DFT results

MgZn₂InO₄ in I4̄2m, no. 121 | r²SCAN | formation energy -1.8 eV/atom
Ga₄SeS₃Te₂ in Cm, no. 8 | PBEsol | mean electronic relative permittivity 6.988 | long-wavelength refractive index (mean over directions) 2.643
M'-YTaO4 in P2/c, Y vacancy | HSE06 | transition level above valence band (-1/-3) 1.58 eV | transition level below conduction band (-1/-3) 4.09 eV
Hf3Sb in Pm-3m | PBEsol | formation energy -0.3 eV/atom
K₄NiO₄ in P4₂/nmc, no. 137 | r2SCAN+U | quadrupole coupling size (Ni) 50.9 MHz | highest NQR line (Ni) 25.4 MHz | field gradient Vzz (O) 5.61 ×10²¹ V/m² | field gradient's asymmetry (O) 0.90 | quadrupole coupling size (O) 3.48 MHz | highest NQR line (O) 0.935 MHz
La₄IrPt in C2/c, no. 15 | r²SCAN | mean Bader charge (La) 1.10 e | mean Bader charge (Ir) -2.24 e | mean Bader charge (Pt) -2.15 e
SrLaCuSe₃ in Pnma, no. 62 | HSE06 | computed band gap 1.9 eV
Ca₃PtGa₃Ge₂ in P6̄2m, no. 189 | r²SCAN | reflectance (450 nm) 55 % | reflectance (550 nm) 58 % | reflectance (633 nm) 54 % | reflectance (650 nm) 54 %